DFT results

r2SCAN+U+rVV10 gives Tl3V2Cl7 (Cmmm) a net spin moment of 0.00 μB per atom. hybrid DFT (HSE06) gives a (001)-oriented AsSe2 surface (#5) (top layer Se, then Se and As, from the bulk band edges) a surface electron affinity of 3.71 eV.